Calculated properties

Formula & Space group & Case & Theory & Remark & Result \\
\hline
CGe4SiSn2 & Fmm2 & [001] axis strained uniaxially by +0.8% & vdW-DF2 & - & electronic density of states near the Fermi level (within about 0.2 eV) 0.108 states/eV per atom; strain-induced change in total energy 0.258 meV per atom; uniaxial normal stress (compression negative) 0.534 GPa \\
NiSiTa & F-43m & (001) biaxial strain, ε∥ = +2%, ε⊥ = 0 & r2SCAN meta-GGA & - & electronic density of states near the Fermi level (within about 0.2 eV) 0.722 states/eV per atom; mean magnitude of the group velocity on the Fermi surface 3.845 10⁵ m/s; orientationally averaged unscreened plasma frequency 4.573 eV; ωp (basal plane) 4.557 eV; Drude plasma energy ħω_p along the c axis 4.605 eV; directionally averaged resistivity–mean free path product 9.810 10⁻¹⁶ Ω m² \\
Ti6C & Cmmm & - & r2SCAN meta-GGA & - & electronic density of states near the Fermi level (within about 0.2 eV) 0.740 states/eV per atom \\
AlB & R-3m & - & r2SCAN meta-GGA & - & electronic density of states near the Fermi level (within about 0.2 eV) 0.182 states/eV per atom; mean magnitude of the group velocity on the Fermi surface 13.76 10⁵ m/s; Voigt–Reuss–Hill shear modulus 97.06 GPa; Hill-averaged Young's modulus 239.4 GPa; elastic constant C11 388.0 GPa; elastic constant C12 61.16 GPa \\
Hf5N4 & I4/m & -1.2% equibiaxial strain in (110) & r2SCAN meta-GGA & doubtful: the k-mesh, or the interpolation on it, may be too coarse & electronic density of states near the Fermi level (within about 0.2 eV) 0.430 states/eV per atom \\
Rh3Ta(0001) surface & P6_3/mmc & 19.9 Å thick film & r2SCAN meta-GGA & - & electronic density of states near the Fermi level (within about 0.2 eV) 0.692 states/eV per atom \\
AuCuGaSc(110) surface & F-43m & 8.9 Å thick film & r²SCAN+SOC & - & electronic density of states near the Fermi level (within about 0.2 eV) 0.417 states/eV per atom \\
Rh2Sn3Ge & Fmm2 & on the lattice of Rh2InSn3 & BEEF-vdW & - & electronic density of states near the Fermi level (within about 0.2 eV) 0.477 states/eV per atom \\
GaPt6W & P4/mmm & - & r2SCAN meta-GGA & - & electronic density of states near the Fermi level (within about 0.2 eV) 0.655 states/eV per atom; Voigt–Reuss–Hill shear modulus 85.49 GPa; Hill-averaged Young's modulus 231.2 GPa; elastic constant C11 358.6 GPa; elastic constant C12 227.0 GPa; elastic constant C13 206.5 GPa \\
LaSiZn3 & I4mm & - & DFT (PBEsol) & - & electronic density of states near the Fermi level (within about 0.2 eV) 0.279 states/eV per atom; Voigt–Reuss–Hill shear modulus 57.26 GPa; Hill-averaged Young's modulus 141.4 GPa; elastic constant C11 154.2 GPa; elastic constant C12 48.89 GPa; elastic constant C13 64.98 GPa \\
Al2GaInSb4 & P222 & +2.25% shear deformation between [010] and [100] & r2SCAN meta-GGA & - & electronic density of states near the Fermi level (within about 0.2 eV) 0.345 states/eV per atom; strain-induced change in total energy 1.330 meV per atom; shear stress component 0.719 GPa \\
PdRu3Si3Zr2 & Amm2 & - & optPBE-vdW & - & electronic density of states near the Fermi level (within about 0.2 eV) 0.684 states/eV per atom \\